Calculated properties

* AuKO₂ (space group C2/m): HSE06 unit cell volume 136.3 Å³, number of atoms in the cell 8, volume per atom 17.04 Å³
* Zr2ZnN (space group P63/mmc): r2SCAN unit cell volume 130.3 Å³, number of atoms in the cell 8
* AlGa₂P₂Sb (space group Cm): r2SCAN unit cell volume (Z = 2) 275.0 Å³, volume per atom 22.92 Å³
* TaTi (space group Cmmm): PBEsol unit cell volume 68.07 Å³, number of formula units Z 2, volume per atom 17.02 Å³
* BeCdGeO₄ (space group I4̄): r2SCAN unit cell volume 168.0 Å³, number of formula units Z 2, volume per atom 12.00 Å³
* Ag₄Sc₅Sn (space group P4/mmm): PET-OMat-S (machine-learned potential) unit cell volume (Z = 1) 208.2 Å³
* Zn3WN4 (space group Pmn21): r2SCAN unit cell volume 194.9 Å³, number of formula units Z 2
* AgCu₄Ni (space group Pm): PBE unit cell volume (Z = 1) 76.41 Å³